Within r²SCAN, Ba3V2O8 (barium orthovanadate) in #166 (at 12 GPa) is found to have a lowest ω_opt(Γ) (< 0 if imaginary) of 61.53 1/cm, a direction-averaged optical dielectric constant of 3.957, a static refractive index n(0) averaged over directions of 1.989 and a refractive index difference ne − no of 0.015.
Within r²SCAN, Nb4InSnC2 in #187 is found to have a CIELAB lightness L* of 74, a CIE a* of 2, a CIELAB yellow-blue coordinate b* of -3 and a CIE 1976 a,b chroma of 4.
ordered In0.25Al0.75P0.75As0.25 in #6 was studied in MACE-MPA-0 (machine-learned potential), where its lowest ω_opt(Γ) (< 0 if imaginary) equals 73.49 1/cm.
A substitutional Cd impurity at the Si site (CdSi) in non-crystalline silicon-nitrogen-oxygen (40 at.% Si, 40 at.% N and 20 at.% O) (mean over sites) was studied in HSE06 (remark: this method failed its lab check in oxides; a learned potential made the glass), where its charge-state transition level (-/0) referenced to the VBM equals 1.71 eV, its charge-state transition level (-/0) under the CBM equals 2.98 eV, its charge-state transition level (2-/-) referenced to the VBM equals 1.60 eV and its charge-state transition level (2-/-) under the CBM equals 3.09 eV.
La6Ge2Sb3Te in C2/m was studied in r2SCAN+rVV10, where its centre of gravity of the occupied Ge 4p states with respect to the Fermi energy equals -0.68 eV, its Sb 5s electron count per atom (filled states) equals 1.5, its centre of gravity of the occupied Sb 5s states with respect to the Fermi energy equals -8.34 eV, its Sb 5p electron count per atom (filled states) equals 3.8, its centre of gravity of the occupied Sb 5p states with respect to the Fermi energy equals -1.52 eV and its Te 5s electron count per atom (filled states) equals 1.6.
Within r2SCAN+rVV10 with HSE06 band edges, As on S's site in Zn2P2S6 in C2/m (site 8j at 0.25 0.33 0.25, in the growth that favours it most) (remark: further charges may be stable) is found to have a defect formation energy E^f for a mid-gap Fermi level of 1.30 eV.
AgZrRuRh in #216 was studied in HSEsol, where its lowest ω_opt(Γ) (< 0 if imaginary) equals 136.8 1/cm.
RbTl2CuO2 in #58 was studied in r2SCAN+rVV10, where its E_hull equals 40 meV atom⁻¹, its cohesive energy equals 3.40 eV atom⁻¹, its calculated density equals 7.02 g/cm³ and its formation enthalpy with spin-orbit coupling equals -0.805 eV atom⁻¹.
Y2Au4Al in #166 was studied in r²SCAN, where its EFG asymmetry parameter η at the Y site equals 0.00, its principal EFG component Vzz at the Al site equals 3.04 ×10²¹ V/m², its EFG asymmetry parameter η at the Al site equals 0.00, its magnitude of the Al quadrupole coupling constant equals 10.8 MHz and its highest nuclear quadrupole resonance frequency of aluminum equals 3.23 MHz.
ScHf5N5 in #12 was studied in r²SCAN, where its bulk modulus equals 240 GPa.
Rb2LiPO4 in #36 was studied in r²SCAN (remark: without LO-TO splitting), where its highest Γ-point phonon frequency equals 1067 1/cm.
A substitutional N impurity at the O site (NO) in La2(SeO3)3 (lanthanum selenite) in #62 (site 8d at 0.07 0.04 0.85, in the growth that favours it most) was studied in r2SCAN with HSE06 band edges (remark: further charges may be stable), where its defect formation energy E^f for a mid-gap Fermi level equals 3.20 eV.